Calculated properties

DFT-r2SCAN predicts that the (321) facet of Zr9Pt11 (space group No. 87) (terminated by Pt over Zr2Pt2) has a work function of 3.9 eV.

DFT-r2SCAN gives the (010) facet of La4CoSn (space group No. 12) a work function of 3.0 eV.

DFT-r2SCAN predicts that the (10-14) facet of YAlSi (space group No. 194) has a work function of 4.2 eV.

DFT-r2SCAN gives the (100) facet of Ti2Pt3Zn (space group No. 12) (4.1 Å thick film) a work function of 4.1 eV.

DFT-r2SCAN gives the (11-21) facet of HoNiCu4 (space group No. 187) (nonmagnetic calculation) a work function of 4.0 eV.

DFT-PBEsol gives the (100) facet of VAu (space group No. 11) (8.2 Å thick film) a work function of 4.6 eV.

DFT-r2SCAN gives the (10-11) surface of Fe3Ni (space group R-3m) (ending in FeNi over 2 Fe) a work function of 4.3 eV.

DFT-r2SCAN predicts that the (101) facet of LiPd2Tl (space group No. 139) (terminated by Li over Pd) has a work function of 2.8 eV.

DFT-r2SCAN predicts that the (103) surface of HfTi2N3 (space group Immm) has a work function of 2.4 eV.

DFT (LDA) predicts that the (010) surface of TiMo3 (space group Immm) (6.6 Å film) has a work function of 5.1 eV.

DFT-r2SCAN predicts that the (010) surface of MgTa2S4 (space group Imm2) (ending in 2 S over 2 Ta) has a work function of 5.9 eV.

DFT-r2SCAN predicts that the (11-20) facet of MnNi3Ga2 (space group No. 164) (8.1 Å thick film) has a work function of 4.8 eV.